Calculated properties

GGA-PBEsol run on Hf2N2Se [No. 71] (remark: doubtful) finished: effective mass of electrons = 0.41 m_0
HISS run on WTe2 [P-6m2], sheet, 3 layers finished: effective mass of electrons = 0.26 m_0
r2SCAN+U+rVV10 run on CsCuFe2Br8 [No. 12] finished: effective mass of electrons = 3.80 m_0
r²SCAN run on Pu2Br2F3 [No. 12] finished: effective mass of electrons = 29.00 m_0